[r²SCAN] BaTb2PdO5 in P4/mbm, at 600 K: cubic forces at classical thermal displacements percent of harmonic = 21, four phonon percent of heat carrying phonons scattering = 15, tunnelling percent of conductivity = 30
[r²SCAN] Nb5Si3 in I4/mcm, at 300 K: cubic forces at classical thermal displacements percent of harmonic = 12, four phonon percent of heat carrying phonons scattering = 4, tunnelling percent of conductivity = 2
[r2SCAN+rVV10] HfTeSe in C2/m, at 600 K: cubic forces at classical thermal displacements percent of harmonic = 24, four phonon percent of heat carrying phonons scattering = 10, tunnelling percent of conductivity = 3
[r²SCAN] Sr2YMnS5 in Cmc21, at 600 K: cubic forces at classical thermal displacements percent of harmonic = 29, four phonon percent of heat carrying phonons scattering = 18, tunnelling percent of conductivity = 32
[r2SCAN+rVV10] spinel MgSc2Te4, at 300 K: cubic forces at classical thermal displacements percent of harmonic = 21, four phonon percent of heat carrying phonons scattering = 11, tunnelling percent of conductivity = 4
[r2SCAN+U] Ti3O5 in C2/m, at 300 K: cubic forces at classical thermal displacements percent of harmonic = 16, four phonon percent of heat carrying phonons scattering = 7, tunnelling percent of conductivity = 6
[r²SCAN] TlTaWO6 in Ima2, at 300 K: cubic forces at classical thermal displacements percent of harmonic = 13, four phonon percent of heat carrying phonons scattering = 14, tunnelling percent of conductivity = 33
[r2SCAN+U] Ca2MnRhO6 in P21/m, at 600 K: cubic forces at classical thermal displacements percent of harmonic = 23, four phonon percent of heat carrying phonons scattering = 13, tunnelling percent of conductivity = 22
[r2SCAN+rVV10] Sr4SbNTe in Cmcm, at 600 K: cubic forces at classical thermal displacements percent of harmonic = 24, four phonon percent of heat carrying phonons scattering = 20, tunnelling percent of conductivity = 17
[r2SCAN+rVV10] NbS3-I in P-1, at 300 K: cubic forces at classical thermal displacements percent of harmonic = 15, four phonon percent of heat carrying phonons scattering = 11, tunnelling percent of conductivity = 1
[r²SCAN] YNb3S6 in P63/mcm, at 300 K: cubic forces at classical thermal displacements percent of harmonic = 14, four phonon percent of heat carrying phonons scattering = 3, tunnelling percent of conductivity = 1
[r2SCAN+U] Ba2Sr2Fe4O11 in Cmmm, at 300 K: cubic forces at classical thermal displacements percent of harmonic = 17, four phonon percent of heat carrying phonons scattering = 7, tunnelling percent of conductivity = 16
[r²SCAN] Li4RuH6 in R-3c, at 300 K: cubic forces at classical thermal displacements percent of harmonic = 20, four phonon percent of heat carrying phonons scattering = 17, tunnelling percent of conductivity = 12
[r²SCAN] Pt in Fm-3m, at 300 K: cubic forces at classical thermal displacements percent of harmonic = 16, four phonon percent of heat carrying phonons scattering = 9, tunnelling percent of conductivity = 0.00
[r²SCAN] K2Ge(IO3)6 in R-3, at 600 K: cubic forces at classical thermal displacements percent of harmonic = 22, four phonon percent of heat carrying phonons scattering = 13, tunnelling percent of conductivity = 47
[r²SCAN] Sm2OSeF2 in P63/m, at 300 K: cubic forces at classical thermal displacements percent of harmonic = 16, four phonon percent of heat carrying phonons scattering = 4, tunnelling percent of conductivity = 10
[r2SCAN+U] MnSe2O5 in Pbcn, at 300 K: cubic forces at classical thermal displacements percent of harmonic = 16, four phonon percent of heat carrying phonons scattering = 21, tunnelling percent of conductivity = 22
[r²SCAN] Mg2HgS3 in Fdd2, at 300 K: cubic forces at classical thermal displacements percent of harmonic = 24, four phonon percent of heat carrying phonons scattering = 22
[r²SCAN] ordered TiGe0.5Si1.5 in C2221, at 300 K: cubic forces at classical thermal displacements percent of harmonic = 15, four phonon percent of heat carrying phonons scattering = 4, tunnelling percent of conductivity = 2
[r2SCAN+rVV10] TaS3 in P21/m, at 300 K: cubic forces at classical thermal displacements percent of harmonic = 13, four phonon percent of heat carrying phonons scattering = 12, tunnelling percent of conductivity = 3
[r2SCAN+rVV10] rhombohedral graphite (C) in R-3m, at 600 K: cubic forces at classical thermal displacements percent of harmonic = 11, four phonon percent of heat carrying phonons scattering = 9, tunnelling percent of conductivity = 0.00
[r2SCAN+U] V2SiO4 in Fd-3m, at 600 K: cubic forces at classical thermal displacements percent of harmonic = 21, four phonon percent of heat carrying phonons scattering = 7, tunnelling percent of conductivity = 4
[r2SCAN+U] ilmenite CoTiO3, at 600 K: cubic forces at classical thermal displacements percent of harmonic = 21, four phonon percent of heat carrying phonons scattering = 11, tunnelling percent of conductivity = 16
[r2SCAN+rVV10] Ca4BiNTe in Cmcm, at 600 K: cubic forces at classical thermal displacements percent of harmonic = 22, four phonon percent of heat carrying phonons scattering = 11, tunnelling percent of conductivity = 12
[r²SCAN] BaZnO2 in Cmcm, at 300 K: cubic forces at classical thermal displacements percent of harmonic = 21, four phonon percent of heat carrying phonons scattering = 10, tunnelling percent of conductivity = 4
[r2SCAN+U] Ni2TiO4 in Fd-3m, at 300 K: cubic forces at classical thermal displacements percent of harmonic = 17, four phonon percent of heat carrying phonons scattering = 4, tunnelling percent of conductivity = 2
[r2SCAN+U] FeAlTiO5 in Cmc21, at 300 K: cubic forces at classical thermal displacements percent of harmonic = 13, four phonon percent of heat carrying phonons scattering = 9, tunnelling percent of conductivity = 7
[r²SCAN] TeO3 in Pnna, at 300 K: cubic forces at classical thermal displacements percent of harmonic = 13, four phonon percent of heat carrying phonons scattering = 7, tunnelling percent of conductivity = 1
[r²SCAN] ThGeO4 in I41/a, at 300 K: cubic forces at classical thermal displacements percent of harmonic = 14, four phonon percent of heat carrying phonons scattering = 3, tunnelling percent of conductivity = 3
[r2SCAN+rVV10] K2AgAs in Cmcm, at 300 K: cubic forces at classical thermal displacements percent of harmonic = 25, four phonon percent of heat carrying phonons scattering = 11, tunnelling percent of conductivity = 8
[r²SCAN] Li2Cu3(SeO3)2(SeO4)2 in C2/c, at 600 K: cubic forces at classical thermal displacements percent of harmonic = 24, four phonon percent of heat carrying phonons scattering = 19, tunnelling percent of conductivity = 41
[r²SCAN] TiGeO4 in Cmmm, at 600 K: cubic forces at classical thermal displacements percent of harmonic = 17, four phonon percent of heat carrying phonons scattering = 13, tunnelling percent of conductivity = 10